| Formula | Symmetry | Method | Result |
|---|---|---|---|
| WO3 (tungsten(VI) oxide) | #46 | DFT (r2SCAN) | cell volume 217.6 Å³; number of atoms in the cell 16 |
| MgCl2 (magnesium chloride) | #62 | r2SCAN+rVV10 | cell volume (12 atoms) 260.3 Å³ |
| GaSbAs2 | #166 | SOGGA | cell volume (hexagonal axes, Z = 3) 249.6 Å³ |
| hexagonal delafossite copper scandium oxide | - | r2SCAN+rVV10 | cell volume (8 atoms) 100.8 Å³ |
| Sr2As2O2Te3 | #12 | HISS | cell volume 456.7 Å³; number of atoms in the cell 18 |
| Ba3MgO | Pm-3m | DFT (r2SCAN) | cell volume (5 atoms) 175.7 Å³; volume per atom 35.13 Å³ |
| CBrAs | #160 | DFT-LDA | cell volume (hexagonal axes) 224.3 Å³; number of formula units Z 3 |
| SrMgIn2Zn2 | #164 | DFT (PBEsol) | cell volume (Z = 1) 138.2 Å³ |
| CuSn2 | #225 | PET-OMat-S (machine-learned potential) | cell volume (12 atoms) 274.3 Å³ |
| chalcopyrite copper gallium telluride | - | hybrid DFT (HSE06) | cell volume (Z = 4) 442.2 Å³ |
| LaRh2As2 | #129 | r2SCAN+rVV10 | cell volume 184.3 Å³; number of atoms in the cell 10 |
| Mg4Sb2O | #139 | MACE-MPA-0 (machine-learned potential) | cell volume (Z = 2) 271.5 Å³ |
| DyCuSi | P63/mmc | DFT (r2SCAN) | cell volume (Z = 2) 110.6 Å³; volume per atom 18.44 Å³ |
| Cr2Al9 | #14 | SevenNet-0 (machine-learned potential) | cell volume (Z = 2) 339.3 Å³ |
| DyIrSi3 | #107 | DFT (r2SCAN) | cell volume (10 atoms) 169.6 Å³ |
| Ag2TaNbO6 | P4/mmm | DFT (PBE) | cell volume 127.3 Å³; number of formula units Z 1 |